Cs5Br4F (space group I4)
functional: r2SCAN+rVV10
effective mass of electrons: 0.40 m₀